Computed values

Calculations on mercury rhodium fluoride (HgRhF₆) [#148] with r2SCAN yield a volume of the conventional unit cell (hexagonal axes, Z = 3) of 335.8 Å³ and a volume per atom of 13.99 Å³.
With PBEsol, we obtain for Li6 O1 Te2 [#225] a volume of the conventional unit cell of 611.7 Å³ and a number of formula units Z of 4.